First-principles data

Task: estimate the r²SCAN+rVV10 result for zincblende zinc oxide (110).
Answer: surface χ (semilocal DFT) 5.08 eV and surface semilocal ionization energy 6.16 eV
In experiments on ZnO (P63mc), the surface electron affinity is 4.45 eV and the surface ionisation energy is 7.3 eV (n-type, photoelectric emission).

Task: estimate the r2SCAN result for trigonal NaLa(SO4)2·H2O (P3_121).
Answer: La 5d orbital occupancy per atom 1.1, occupied La 5d band center relative to the valence band maximum -3.64 eV, La 4f orbital occupancy per atom 0.2, occupied La 4f band center relative to the valence band maximum -2.22 eV, H 1s orbital occupancy per atom 0.3 and occupied H 1s band center relative to the valence band maximum -6.41 eV

Task: estimate the r2SCAN result for monoclinic barium gadolinium fluoride (C2/c).
Answer: energy above hull (E_hull) 0.0 meV per atom, crystal binding energy relative to isolated atoms 5.83 eV/atom and mass density 6.01 g/cc

Task: estimate the r²SCAN+rVV10 shifted to the HSE06 gap result for cubic FrCdCl3 (Pm-3m).
Answer: long-wavelength refractive index 1.82, clamped-ion dielectric permittivity ε(∞) 3.33, refractive index at 589 nm 1.86, Abbe number V_d 31, E_onset (direct absorption, α = 1/μm) 3.69 eV and calculated optical absorption onset relative to E_g 0.54 eV

Task: estimate the r2SCAN result for orthorhombic BaAu5In2 (Immm).
Answer: ρλ along the worst axis 20.2 ×10⁻¹⁶ Ω m²

Task: estimate the N12 result for tetragonal Ti2Nb2CN3 (110) (P4mm) (film 6.5 angstroms in thickness).
Answer: vacuum work function 2.80 eV

Q: What does rVV10 give for cadmium tin phosphide chalcopyrite?
A: The formation enthalpy is -0.11 eV/atom.
Experimentally, it has a formation enthalpy of -89.8 kJ/mol.

Task: estimate the r²SCAN+rVV10 result for non-crystalline As42Se58 (remark: a learned potential made the glass; this method failed its lab check; its conductivities tend to be low).
Answer: vibrational thermal conductivity at 100 K in the Allen–Feldman model 0.136 W m-1 K-1, vibrational thermal conductivity at 150 K in the Allen–Feldman model 0.146 W m-1 K-1, vibrational thermal conductivity at 200 K in the Allen–Feldman model 0.150 W m-1 K-1, vibrational thermal conductivity at 250 K in the Allen–Feldman model 0.152 W m-1 K-1, vibrational thermal conductivity at 400 K in the Allen–Feldman model 0.155 W m-1 K-1 and vibrational thermal conductivity at 500 K in the Allen–Feldman model 0.156 W m-1 K-1

Task: estimate the r2SCAN result for the (02-21) surface of SrGe2 (P-3m1).
Answer: vacuum work function 3.56 eV

Q: What does r2SCAN give for tetragonal Hf2Pt9Ge (P4/mmm)?
A: The Hf 5d orbital occupancy per atom is 2.9, the centre of gravity of the occupied Hf 5d states with respect to the Fermi energy is -4.21 eV, the Pt 5d orbital occupancy per atom is 9.0, the centre of gravity of the occupied Pt 5d states with respect to the Fermi energy is -3.80 eV, the Ge 4s orbital occupancy per atom is 1.6 and the centre of gravity of the occupied Ge 4s states with respect to the Fermi energy is -9.25 eV.

Task: estimate the r²SCAN+rVV10 result for monoclinic FeNbS5 (P2_1/m) (temperature: 300 K).
Answer: κ-weighted median phonon group velocity for transport along the least conductive direction 1.3 km/s and median τ_ph (heat carriers, lowest-κ direction) 28 ps

Task: estimate the r²SCAN+rVV10 result for AuAlTe2 (Ibam).
Answer: energy above hull (E_hull) 7 meV per atom, crystal binding energy relative to isolated atoms 3.48 eV/atom, mass density 6.80 g/cc and formation energy with SOC -0.318 eV/atom

Task: estimate the r2SCAN result for monoclinic Cd3O2S (Cc) (remark: signs depend on the cell's orientation).
Answer: piezoelectric matrix element d31 (strain-charge form) 7.6 pC/N, piezoelectric matrix element d32 (strain-charge form) 8.2 pC/N, piezoelectric matrix element d33 (strain-charge form) -16.5 pC/N and piezoelectric matrix element d35 (strain-charge form) -4.5 pC/N

Task: estimate the r²SCAN + spin-orbit coupling result for rhombohedral silver chromium diselenide (R-3m).
Answer: magneto-crystalline anisotropy energy density K_MCA -0.090 MJ/m³ and magnetic anisotropy energy (MAE) -0.045 meV per magnetic atom

Q: What does r2SCAN give for tetragonal Zr6RuZn (I4/mmm)?
A: The 4d-projected local density of states at the Fermi level per eV per zirconium atom is 0.73, the 4d-projected local density of states at the Fermi level per eV per ruthenium atom is 0.38 and the 3d-projected local density of states at the Fermi level per eV per zinc atom is 0.012.

Task: estimate the HSE06 result for a vacancy on the Sn sublattice paired with an In substitutional on Sn in α-tin monoxide (remark: shallow levels aren't counted).
Answer: upper limit of the stable charge-state range -1 e and lower limit of the stable charge-state range -3 e